Computed values

According to r2SCAN, anhydrous carnotite (KUVO6) has an EFG Vzz (V) of 0.86 ×10²¹ V/m², an asymmetry parameter of the electric field gradient at V of 0.99, a modulus of the vanadium nuclear quadrupole coupling e²Qq/h of 1.08 MHz and a highest pure quadrupole resonance frequency of vanadium of 0.207 MHz.
According to r2SCAN+rVV10, Tl2Pb3UTe6 in C2/m has an EFG Vzz (Tl) of -0.87 ×10²¹ V/m² and an asymmetry parameter of the electric field gradient at Tl of 0.71.
At the r2SCAN+rVV10 level, Ba2MnScTe5 in Cmc21 shows an EFG Vzz (Mn) of -0.91 ×10²¹ V/m², an asymmetry parameter of the electric field gradient at Mn of 0.84, a modulus of the manganese nuclear quadrupole coupling e²Qq/h of 7.24 MHz, a highest pure quadrupole resonance frequency of manganese of 1.97 MHz, an EFG Vzz (Sc) of -1.11 ×10²¹ V/m² and an asymmetry parameter of the electric field gradient at Sc of 0.91.
At the r2SCAN level, NiPt9In2 in P4/mmm shows an EFG Vzz (Ni) of -2.26 ×10²¹ V/m², a modulus of the nickel nuclear quadrupole coupling e²Qq/h of 8.84 MHz, a highest pure quadrupole resonance frequency of nickel of 4.47 MHz, an EFG Vzz (In) of -0.80 ×10²¹ V/m² and an asymmetry parameter of the electric field gradient at In of 0.45.